formula; space group; functional; bulk modulus B [GPa]
TiGdO3Cl; No. 12; r2SCAN meta-GGA; 98
Ba6V4SeS15; R3c; r2SCAN meta-GGA; 22
AlSc; No. 123; r2SCAN meta-GGA; 81
Hg4CdSe4Te; No. 44; Stillinger-Weber (force field); 49
Ti3NiIr2Al3; P-62m; r2SCAN meta-GGA; 184
Pd3Gd; No. 221; r2SCAN meta-GGA; 135
AlMnEr; No. 74; r2SCAN meta-GGA; 73
BaAuO2; C2/m; r2SCAN meta-GGA; 82